{"compound": "tetragonal ordered BaAg2Sb0.5As1.5", "space_group": "P-4m2", "method": "DFT-r2SCAN", "formation energy [eV per atom]": -0.56}
{"compound": "K2BeO2", "space_group": "P21/c", "method": "DFT-r2SCAN", "bulk modulus [GPa]": 40}
{"compound": "orthorhombic TaGeSi", "space_group": "F222", "method": "TM", "formation energy [eV per atom]": -0.47}
{"compound": "monoclinic Sr2CoMoO6", "space_group": "P2_1/c", "method": "r2SCAN+U", "largest spin moment within a sphere [μB]": 2.61, "best other order less best altermagnet [meV per magnetic atom]": -11}
{"compound": "monoclinic RbRh3S5", "space_group": "C2/m", "method": "r2SCAN + spin-orbit coupling", "valence spin splitting [meV]": 0.00, "valence spin splitting coefficient α [eV Å]": 0.00, "conduction spin splitting [meV]": 0.00, "conduction spin splitting coefficient α [eV Å]": 0.00}
{"compound": "Ta2Ru5", "space_group": "R-3m", "method": "DFT-HSE06", "volume [Å³ per atom]": 14.6}
{"compound": "monoclinic Ba3In2P4", "space_group": "C2/c", "system": "P interstitial (P(i))", "method": "r2SCAN+rVV10 with HSE06 band edges", "emission width at 300 K (electron capture at charge 0) [eV]": 0.36}
{"compound": "Sr3S2Se", "space_group": "P-3m1", "method": "DFT-PBEsol", "calculated band gap [eV]": 2.11}